B1 C1 Ga2 Nb4 [P-3m1] by PBEsol -> unit cell volume 115.8 Å³, number of formula units Z 1, volume per atom 14.47 Å³
Ac3 O8 Ru1 [C2/m] by r2SCAN -> unit cell volume (48 atoms) 722.4 Å³
C1 Mn2 Tc1 [Pnma] by PBEsol -> unit cell volume 157.0 Å³, number of atoms in the cell 16, volume per atom 9.810 Å³
Ag2 Be2 S5 Sn1 [P1] by r2SCAN+rVV10 -> unit cell volume (Z = 2) 388.2 Å³, volume per atom 19.41 Å³
NbPd2 [Immm] by PET-OMat-S (machine-learned potential) -> unit cell volume (Z = 2) 95.92 Å³
H8 Lu1 Ru3 [Pm-3m] by r2SCAN -> unit cell volume (Z = 1) 87.60 Å³, volume per atom 7.300 Å³
SnSi3 [Cm] by PBEsol -> unit cell volume 555.7 Å³, number of atoms in the cell 24
In2TaNbO8 [P2] by PBEsol -> unit cell volume 144.7 Å³, number of formula units Z 1
ordered Ga1.5Al0.5AsBi [P3m1] by PET-OMat-S (machine-learned potential) -> unit cell volume 227.7 Å³, number of atoms in the cell 8
antifluorite Mg2Pb by SevenNet-0 (machine-learned potential) -> unit cell volume (12 atoms) 332.0 Å³, volume per atom 27.67 Å³
Ga4 Re1 [Im-3m] by r2SCAN -> unit cell volume 190.4 Å³, number of atoms in the cell 10
Cu3 Pt2 [R-3m] by PBE -> unit cell volume (hexagonal axes) 204.4 Å³, number of formula units Z 3